{"compound": "Mg8PdAu2", "space_group": "Immm", "system": "(001) surface, 6.2 Å film", "method": "r2SCAN", "calculated band gap [eV]": 0.00}
{"compound": "rhombohedral Bi3AsTe6", "space_group": "R3m", "system": "mobile holes (h⁺)", "method": "r2SCAN+SOC", "remark": "The undoped crystal's own electrons and holes change the coefficient by 10 μV/K or more up to 10¹⁹ per cm³ at 300 K, up to 10²⁰ at 600 K and up to 10²⁰ at 900 K, and the second set's often at heavier doping and lower temperature too. Those values, of which some even have their sign reversed, hang on the gap, and on giving electrons and holes the same relaxation time. r2SCAN usually makes a gap too narrow. HSE06 gives these bands a gap of 0.07 eV", "Seebeck coefficient at 600 K (doping 1e+20 per cm³) [μV/K]": 144}
{"compound": "BaZn2AlSn", "space_group": "I4mm", "method": "r2SCAN", "shear modulus [GPa]": 26.9, "Young's modulus [GPa]": 68.6, "Poisson ratio": 0.27, "density [g/cm³]": 5.69, "hydrostatic bulk modulus [GPa]": 50.6, "universal anisotropy index": 0.06}
{"compound": "MgZrPd2Ga2", "space_group": "P-3m1", "method": "r2SCAN", "interband ε2 (3 eV)": 11, "interband ε2 (5 eV)": 7.6}
{"compound": "orthorhombic TlInS", "space_group": "Cmcm", "system": "under biaxial strain of -2.4% in the (001) plane", "method": "PBEsol", "lowest optical phonon at the zone centre (negative if imaginary) [cm⁻¹]": 31.31}
{"compound": "cubic TiNiPtGa", "space_group": "F-43m", "method": "r2SCAN", "nearest neighbours (Ni–Ga) [Å]": 2.62, "nearest neighbours (Ti–Ni) [Å]": 2.62, "nearest neighbours (Ti–Pt) [Å]": 2.62}
{"compound": "monoclinic Bi6FeP2O14F2", "space_group": "C2/c", "method": "r2SCAN+U", "electron density of states mass [m_e]": 0.62, "effective density of conduction states at 300 K [per cm³]": 1.2e+19, "distance to the next conduction band of its spin [eV]": 0.03, "hole density of states mass [m_e]": 21, "effective density of valence states at 300 K [per cm³]": 2.4e+21, "distance to the next valence band of its spin [eV]": 0.00}
{"compound": "beta-Ag2Te", "method": "r2SCAN", "energy of formation [eV per atom]": -0.09, "observed": "formation enthalpy -37.2 kJ/mol (298 K)"}
{"compound": "trigonal ZrCr2SiC4", "space_group": "P3m1", "method": "HSE06", "bulk modulus [GPa]": 201}
{"compound": "HoPtIn", "space_group": "P-62m", "method": "r2SCAN", "shear modulus [GPa]": 35.3, "Young's modulus [GPa]": 95.8, "Poisson ratio": 0.36, "density [g/cm³]": 12.3, "hydrostatic bulk modulus [GPa]": 112, "universal anisotropy index": 0.83}
{"compound": "KMnCl3", "space_group": "P4/mbm", "method": "r2SCAN+U", "energy above hull [meV/atom]": 10, "density [g/cm³]": 2.66, "observed": "KMnCl3 (tetragonal perovskite): density 2.67 g/cm³ (flotation in toluene)"}
{"compound": "tetragonal Ga4P3Sb", "space_group": "I-42m", "method": "PET-OMat-S (machine-learned potential)", "volume [Å³ per atom]": 22.9}
{"compound": "amorphous 43.3Ta2O5·23.3Al2O3·33.3TiO2", "method": "r2SCAN with HSE06's shift", "remark": "a learned potential made the glass", "calculated Tauc gap [eV]": 4.382, "refractive index at 633 nm": 2.046}
{"compound": "tetragonal PtCu4Au4", "space_group": "I4/mmm", "method": "r2SCAN", "electrons per atom (filled shells, Pt 5d)": 9.3, "band centre from the Fermi level (filled shells, Pt 5d) [eV]": -2.90, "electrons per atom (filled shells, Cu 3d)": 9.8, "band centre from the Fermi level (filled shells, Cu 3d) [eV]": -2.38, "electrons per atom (filled shells, Au 5d)": 9.7, "band centre from the Fermi level (filled shells, Au 5d) [eV]": -4.66}
{"compound": "orthorhombic Al2PSb", "space_group": "Pmc21", "system": "at 4 gigapascals", "method": "DD-RSH-CAM", "calculated band gap [eV]": 1.37}
{"compound": "orthorhombic NbMn2B4", "space_group": "Immm", "method": "r2SCAN", "volume [Å³ per atom]": 8.9}
{"compound": "V2GaC MAX phase", "system": "uniaxial [1-100] strain of +1%", "method": "r2SCAN", "density of states within about 0.2 eV of the Fermi level [states/eV per atom]": 0.564, "energy relative to the unstrained cell [meV/atom]": 1.068, "uniaxial stress, positive in tension [GPa]": 2.914}
{"compound": "monoclinic K2NpSnS4", "space_group": "P2/m", "method": "r2SCAN+rVV10", "calculated least direct gap [eV]": 0.79, "calculated band gap with spin-orbit coupling [eV]": 0.54}
{"compound": "monoclinic MgPd3B", "space_group": "Cm", "method": "r2SCAN", "mean Bader charge (Mg) [e]": 1.60, "mean Bader charge (Pd) [e]": -0.58, "mean Bader charge (B) [e]": 0.13}
{"compound": "Ti3Tc2Ag", "space_group": "P4/mmm", "method": "r2SCAN", "resistivity times mean free path along worst axis [×10⁻¹⁶ Ω m²]": 12.7}
{"compound": "tetragonal Ca2RhPt3Ga4", "space_group": "P-4m2", "method": "r2SCAN", "absorption of a small sphere in water (400 to 700 nm) [μm²/μm³]": 23, "absorption of a small sphere in water (700 to 1350 nm) [μm²/μm³]": 4.9}
{"compound": "triclinic SrZn(OH)4·H2O", "space_group": "P-1", "method": "r2SCAN", "electronic permittivity": 2.53, "ionic permittivity": 3.68, "refractive index": 1.59, "birefringence": 0.023, "reflectance below the gap": 0.052, "electronic polarisability [Å³ per formula unit]": 10.5}
{"compound": "trigonal Al2Cr4Se9", "space_group": "P-3c1", "method": "r2SCAN", "calculated band gap [eV]": 0.45}
{"compound": "trigonal NbSn3S2Se6", "space_group": "P3m1", "system": "in the unit cell of NbMo3S2Se6", "method": "r2SCAN+D3(BJ)+SOC", "density of states within about 0.4 eV of the Fermi level [states/eV per atom]": 0.492}